Calculations on InPd$_2$Au (space group P4/mmm) with DFT-r2SCAN yield a lowest optical phonon at the zone centre (negative if imaginary) of 95.66 cm⁻¹, a mean linear thermal expansion coefficient at 300 K of 13.80 10⁻⁶/K, a mean Grüneisen parameter at 300 K of 2.658, a heat capacity at constant pressure at 300 K of 100.68 J/(mol K) and an entropy at 298.15 K of 165.32 J/(mol K).